DFT-r2SCAN run on cubic Ge1 Ru1 (Pm3̄m) finished: unit cell volume = 27.28 Å³, number of formula units Z = 1, volume per atom = 13.64 Å³
DFT (LDA) run on Zn2In (Cmcm) finished: cell volume (12 atoms) = 207.5 Å³
rev-vdW-DF2 run on orthorhombic Cl3 O1 P1 (Pmn2₁) (remark: doubtful: two programs disagree under rev-vdW-DF2) finished: conventional cell volume (Z = 2) = 277.4 Å³
r²SCAN+rVV10 run on monoclinic Ni1 Rh4 Zn1 (C2/m) finished: volume of the unit cell = 156.2 Å³, number of formula units Z = 2
PET-MAD-S 1.6+D3(BJ) (machine-learned potential) run on tetragonal Ag2 Mg1 Si1 Te4 (I4̄2m) finished: unit cell volume = 490.4 Å³, number of formula units Z = 2
DFT-r2SCAN run on cubic magnesium polonide (F4̄3m) finished: unit cell volume (Z = 4) = 295.0 Å³, volume per atom = 36.87 Å³
DFT-r2SCAN run on tetragonal Ba1 Mo1 O4 Sr1 (I4mm) finished: cell volume V (14 atoms) = 206.8 Å³
DFT-PBEsol run on orthorhombic Al3 As4 Ga4 N3 (Imm2) finished: conventional cell volume (28 atoms) = 474.0 Å³, volume per atom = 16.93 Å³